Cs2Cu3CoF10 in P-1 by r2SCAN+U => convex hull distance ΔE_hull 1 meV atom⁻¹, mass density 4.74 g/cc
Cs2US2Cl4 in C2/m by r2SCAN+rVV10 => convex hull distance ΔE_hull 103 meV atom⁻¹, atomization energy per atom 4.02 eV per atom, mass density 4.24 g/cc, formation energy E_f calculated with spin–orbit coupling (SOC) -1.930 eV per atom
Cs2Co(CO3)2 in C2/m by r2SCAN+U+rVV10 => convex hull distance ΔE_hull 70 meV atom⁻¹, mass density 4.53 g/cc
CaAgSeBr in R-3m by r2SCAN+rVV10 => convex hull distance ΔE_hull 20 meV atom⁻¹, atomization energy per atom 3.86 eV per atom, mass density 4.84 g/cc
C8H8Cl4N4Pt in Cmce by r2SCAN+rVV10 => convex hull distance ΔE_hull 268 meV atom⁻¹, atomization energy per atom 4.60 eV per atom, mass density 2.73 g/cc, formation energy E_f calculated with spin–orbit coupling (SOC) -0.163 eV per atom
La4MnOSe6 in P63mc by r2SCAN => convex hull distance ΔE_hull 5 meV atom⁻¹, atomization energy per atom 5.41 eV per atom, mass density 6.16 g/cc
FrK2Ag3Sb2 in R-3m by r2SCAN+rVV10 => convex hull distance ΔE_hull 0.0 meV atom⁻¹, mass density 5.59 g/cc, formation energy E_f calculated with spin–orbit coupling (SOC) -0.408 eV per atom
Na2Pd(SeO4)2 in P-1 by r2SCAN => convex hull distance ΔE_hull 11 meV atom⁻¹, atomization energy per atom 3.70 eV per atom, mass density 3.76 g/cc
ZnGa2SeS3 in P1 by r2SCAN => convex hull distance ΔE_hull 4 meV atom⁻¹, atomization energy per atom 3.51 eV per atom, mass density 4.14 g/cc
CuReF6 in P-1 by r2SCAN => convex hull distance ΔE_hull 0.0 meV atom⁻¹, atomization energy per atom 4.23 eV per atom, mass density 5.93 g/cc, formation energy E_f calculated with spin–orbit coupling (SOC) -2.133 eV per atom
TlLaOSe in C2/m by r2SCAN+rVV10 => convex hull distance ΔE_hull 29 meV atom⁻¹, atomization energy per atom 5.31 eV per atom, mass density 7.61 g/cc, formation energy E_f calculated with spin–orbit coupling (SOC) -2.247 eV per atom
RbCuScCl6 in C2 by r2SCAN+rVV10 => convex hull distance ΔE_hull 42 meV atom⁻¹, atomization energy per atom 3.79 eV per atom, mass density 2.67 g/cc